DFT results

rhombohedral Zn4PdNi3 (space group R-3m, #166) by DFT-r2SCAN -> unscreened Drude plasma frequency ħω_p 6.24 eV, lowest plasmon frequency 13.65 eV, localized surface plasmon resonance quality factor −ε1/ε2 at 633 nm 0.44, αs (opaque sample) 36 %, T_vis of a 10 nm film 34 %, width of the hyperbolic region 0.00 eV
monoclinic Y5CaN6 (space group C2/m, #12) by DFT-r2SCAN -> unscreened Drude plasma frequency ħω_p 2.87 eV, minimum Drude plasma frequency over polarization directions 2.79 eV, lowest plasmon frequency 1.32 eV, extent of the optically clear region above the plasmon energy 0.00 eV, αs (opaque sample) 69 %, T_vis of a 10 nm film 64 %
orthorhombic MgYbGe (space group Pnma, #62) by DFT-r2SCAN -> unscreened Drude plasma frequency ħω_p 1.53 eV, minimum Drude plasma frequency over polarization directions 1.25 eV, lowest plasmon frequency 14.22 eV, αs (opaque sample) 53 %, T_vis of a 10 nm film 19 %, width of the hyperbolic region 0.00 eV
orthorhombic Al5Ni2Sc (space group Immm, #71) by DFT-r2SCAN -> unscreened Drude plasma frequency ħω_p 4.97 eV, minimum Drude plasma frequency over polarization directions 4.86 eV, lowest plasmon frequency 15.98 eV, localized surface plasmon resonance quality factor −ε1/ε2 at 633 nm 0.04, αs (opaque sample) 39 %, T_vis of a 10 nm film 17 %
tetragonal ZnRh2Y (space group P4/mmm, #123) by DFT-r2SCAN -> unscreened Drude plasma frequency ħω_p 4.82 eV, minimum Drude plasma frequency over polarization directions 3.82 eV, lowest plasmon frequency 6.94 eV, localized surface plasmon resonance quality factor −ε1/ε2 at 633 nm 0.01, αs (opaque sample) 46 %, T_vis of a 10 nm film 23 %
tetragonal Rh3MgLa2P4 (space group P-4m2, #115) by DFT-r2SCAN -> unscreened Drude plasma frequency ħω_p 3.97 eV, minimum Drude plasma frequency over polarization directions 2.52 eV, lowest plasmon frequency 16.62 eV, αs (opaque sample) 50 %, T_vis of a 10 nm film 40 %, width of the hyperbolic region 0.00 eV
orthorhombic Al5Zn2Ca (space group Immm, #71) by DFT-r2SCAN -> unscreened Drude plasma frequency ħω_p 4.15 eV, minimum Drude plasma frequency over polarization directions 3.29 eV, lowest plasmon frequency 13.78 eV, αs (opaque sample) 31 %, T_vis of a 10 nm film 8 %, width of the hyperbolic region 0.00 eV
monoclinic BiAg5S5 (space group C2/m, #12) by DFT-r2SCAN -> unscreened Drude plasma frequency ħω_p 3.23 eV, minimum Drude plasma frequency over polarization directions 2.27 eV, lowest plasmon frequency 16.36 eV, αs (opaque sample) 61 %, T_vis of a 10 nm film 52 %, width of the hyperbolic region 0.00 eV
rhombohedral Cu3AgSe3 (space group R-3, #148) by DFT-r2SCAN -> unscreened Drude plasma frequency ħω_p 3.16 eV, minimum Drude plasma frequency over polarization directions 2.37 eV, lowest plasmon frequency 2.05 eV, extent of the optically clear region above the plasmon energy 0.00 eV, αs (opaque sample) 55 %, T_vis of a 10 nm film 77 %
MnFe6Ga (space group P-6m2) by DFT-r2SCAN -> unscreened Drude plasma frequency ħω_p 3.41 eV, minimum Drude plasma frequency over polarization directions 2.69 eV, lowest plasmon frequency 14.95 eV, αs (opaque sample) 39 %, T_vis of a 10 nm film 15 %, width of the hyperbolic region 0.00 eV
tetragonal PtRhZr4 (space group I422, #97) by DFT-r2SCAN -> unscreened Drude plasma frequency ħω_p 2.99 eV, lowest plasmon frequency 15.48 eV, localized surface plasmon resonance quality factor −ε1/ε2 at 633 nm 0.14, αs (opaque sample) 38 %, T_vis of a 10 nm film 21 %, width of the hyperbolic region 0.00 eV
SrPtGe (space group P-6m2) by DFT-r2SCAN -> unscreened Drude plasma frequency ħω_p 5.43 eV, minimum Drude plasma frequency over polarization directions 2.92 eV, lowest plasmon frequency 12.60 eV, localized surface plasmon resonance quality factor −ε1/ε2 at 633 nm 1.1, αs (opaque sample) 41 %